Computed values

When the (10$\bar{2}$) surface of BiSc$_{6}$Se$_{3}$ (bismuth scandium selenide) [No. 11] is calculated with r²SCAN, the E$_{vac}$ − E$_{F}$ is 3.5 eV.
We ran LDA on the (10$\bar{1}$2) surface of Sc$_{2}$MgN (scandium magnesium nitride) [No. 194] and found that its E$_{vac}$ − E$_{F}$ is 3.3 eV.
When the (10-10) surface of Ba6PdAg [P-31c] (ending in half a plane of Ba4Pd2 over Ba4Ag) is calculated with r²SCAN, the E$_{vac}$ − E$_{F}$ is 2.4 eV.
When the (100) surface of intermetallic Pt$_{4}$Ag [No. 87] (t$_{film}$ = 9.4 Å) is calculated with vdW-DF3-opt2, the E$_{vac}$ − E$_{F}$ is 5.5 eV.
When the (010) surface of RbBa$_{3}$O$_{2}$ (rubidium barium oxide) [No. 63] is calculated with r²SCAN, the E$_{vac}$ − E$_{F}$ is 2.4 eV.
We ran r²SCAN on the (210) surface of Ni4GeAs [P21/m] (no spin) and found that its E$_{vac}$ − E$_{F}$ is 4.8 eV.
When the (110) surface of La$_{3}$MgO (lanthanum magnesium oxide) [No. 221] (terminated by a half layer of La, with LaMgO beneath) is calculated with r2SCAN+rVV10, the E$_{vac}$ − E$_{F}$ is 2.8 eV.
When the (101) surface of Sc2HfP2 [P4/mbm] (12.7 Å film) is calculated with optB88-vdW, the E$_{vac}$ − E$_{F}$ is 3.9 eV.
As measured, Mo2N (phase not stated) has a work function of 5.33 eV. When the (001) surface of Mo2N [I41/amd] is calculated with r²SCAN, the E$_{vac}$ − E$_{F}$ is 3.7 eV.
We ran HSE06+D3(BJ) on a free-standing 2D crystal of Ti$_{2}$PSe$_{2}$ (parallel-stacked bilayer, Se on top of Se) and found that its E$_{vac}$ − E$_{F}$ is 5.3 eV.
When the (0001) surface of intermetallic PrPdSn [No. 189] (Pr$_{3}$Pd-terminated, with Pd$_{2}$Sn$_{3}$ beneath) is calculated with r²SCAN, the E$_{vac}$ − E$_{F}$ is 3.0 eV.
When the (101) surface of HfMoSi$_{4}$ (hafnium molybdenum silicide) [No. 123] (t$_{film}$ = 12.0 Å) is calculated with WC, the E$_{vac}$ − E$_{F}$ is 4.8 eV.
When the (100) surface of intermetallic DyCoIn$_{5}$ [No. 123] (terminated by a half layer of In, with DyCoIn$_{2}$ beneath) is calculated with r²SCAN, the E$_{vac}$ − E$_{F}$ is 4.2 eV.
When the (10$\bar{1}$1) surface of intermetallic FeGa [No. 166] (terminated by 2 Ga, with FeGa$_{2}$ beneath) is calculated with r²SCAN, the E$_{vac}$ − E$_{F}$ is 4.5 eV.
We ran r²SCAN on the (110) surface of Y$_{2}$MgSi$_{2}$ (yttrium magnesium silicide) [No. 127] (Y-terminated, with Si beneath) and found that its E$_{vac}$ − E$_{F}$ is 2.7 eV.
We ran r²SCAN on the (031) surface of Y3Ge5 [Fdd2] (ending in half a plane of Ge over Ge and Ge) and found that its E$_{vac}$ − E$_{F}$ is 4.0 eV.